compound & symmetry & method & electron occupation of the 4d subshell per molybdenum atom & band center ε_4d − E$_F$ of occupied Mo states [eV] & electron occupation of the 3d subshell per nickel atom & band center ε_3d − E$_F$ of occupied Ni states [eV] & electron occupation of the 5d subshell per platinum atom & band center ε_5d − E$_F$ of occupied Pt states [eV] \\
\hline
MoNiPt & Imm2 & r2SCAN & 5.3 & -3.16 & 8.8 & -1.94 & 8.8 & -4.46 \\